crystal; space group; case; functional; remark; result
cubic RuGe (110)/orthorhombic Si₂CN₄ (100); -; -; r2SCAN+rVV10; -; "work of separation per unit area 1.31 J/m2; minimum atom–atom distance between film and substrate 1.94 Å; interface dipole potential -0.17 eV"
ullmannite-type IrSbSe; P213; N on Se's site; r2SCAN with HSE06 band edges; -; FWHM at 300 K of the luminescence from electron capture by a centre of charge 0 0.39 eV
Co2SbTe2; P63/mmc; -; r2SCAN+rVV10; -; "mean Bader basin volume V_Bader of Co 12.3 Å^3; mean Bader basin volume V_Bader of Sb 19.9 Å^3; mean Bader basin volume V_Bader of Te 28.3 Å^3"
FInO₃Ra₂; P4/nmm; -; r2SCAN meta-GGA; -; "electron DOS effective mass 0.32 m₀; conduction band effective density of states N_c at 300 K 4.5e+18 cm^-3; energy of the next conduction band above the lowest one 0.39 eV; effective hole mass 0.98 m₀; effective hole mass for density of states calculations 2.4 m₀; effective DOS N_v (T = 300 K) 9.4e+19 cm^-3"
Mo4Ir; I4/m; -; RPA@r2SCAN; -; formation energy from the elements 0.06 eV per atom
Hg5Cd2Te7; R-3m; -; r2SCAN meta-GGA; -; "ρ_calc 8.881 g cm⁻³; avg. NN distance r_NN 3.039 Å; a 4.308 Å; c lattice constant 74.02 Å; mean distance between the cadmium site and the 6 closest atoms 3.037 Å"
amorphous Ni66Hf28Si6; -; -; r2SCAN meta-GGA; a learned potential made the glass; density d 11.2 g cm⁻³
rutile tin dioxide; P4₂/mnm; P-for-Sn substitution; r2SCAN with HSE06 band edges; further charges may be stable; (0/+1) level's depth below the conduction band minimum 0.02 eV